{"compound": "rhombohedral MgCu4S3Te2", "space_group": "#160", "method": "DFT (r2SCAN)", "softest optical mode frequency at q = 0 (negative if unstable) [1/cm]": 20.49}
{"compound": "tetragonal RuAu2Zn5", "space_group": "#139", "method": "DFT (r2SCAN)", "ε″ (interband, 3 eV)": 17, "ε″ (interband, 5 eV)": 8.4}
{"compound": "tetragonal SrCa2LaNi", "space_group": "#123", "system": "(100)-plane biaxial strain: -0.75%", "method": "hybrid DFT (HSE06)", "softest optical mode frequency at q = 0 (negative if unstable) [1/cm]": 56.15}
{"compound": "I4/mmm In(110)/Cmcm ZrSi(010) stack", "method": "r2SCAN+rVV10", "ideal work of separation [J/m^2]": 1.56, "minimum distance across the interface d_min [Å]": 2.79, "contact potential difference Φ(In) − Φ(ZrSi) [eV]": -0.431}
{"compound": "triclinic Lu4Zr3O12", "space_group": "#1", "system": "vacant oxygen site, position 1a, x/a = 0.57, y/b = 0.12, z/c = 0.46", "method": "r2SCAN with HSE06 band edges", "remark": "further charges may be stable", "E_ZPL (hole capture, initial charge +1) [eV]": 3.77, "mean phonon energy ħω for hole capture at q = +1 [meV]": 49, "PL band maximum ħω_max for radiative capture of a VBM hole in charge state +1 [eV]": 2.49}
{"compound": "Bi2TeO6", "space_group": "P21/c", "system": "at 300 K", "method": "DFT (r2SCAN)", "median vg (heat carriers, highest-κ direction) [km/s]": 1.7, "τ_median of heat carriers along the axis of largest κ [ps]": 14}
{"compound": "cubic IrPS", "space_group": "#198", "method": "hybrid DFT (HSE06)", "V/N [Å3/atom]": 14.9}
{"compound": "tetragonal Cd3BeTe4", "space_group": "#121", "method": "HSE06 + spin-orbit coupling", "undoped conductivity σ divided by scattering time τ at 900 K [×10¹⁸ per Ω m s]": 5.2e-05}
{"compound": "tetragonal EuPdGe3", "space_group": "#107", "method": "DFT (r2SCAN)", "compression modulus [GPa]": 86}
{"compound": "rhombohedral KHoS2", "space_group": "#166", "system": "n-type carriers", "method": "r2SCAN + spin-orbit coupling", "(PF/τ)_max (300 K) [×10¹⁰ W/(m K² s)]": 12, "(PF/τ)_max (600 K) [×10¹⁰ W/(m K² s)]": 34, "(PF/τ)_max (900 K) [×10¹⁰ W/(m K² s)]": 62}
{"compound": "orthorhombic SrCaSi", "space_group": "#62", "system": "lanthanum-for-calcium substitution, in the growth environment that most promotes this defect", "method": "r2SCAN with HSE06 band edges", "remark": "further charges may be stable", "formation energy at the VBM for charge state +1 [eV]": -0.54, "formation energy at the VBM for charge state 0 [eV]": 0.31}
{"compound": "orthorhombic ordered W0.5Mo0.5S2", "space_group": "#59", "method": "HSE06+D3", "V/N [Å3/atom]": 17.8}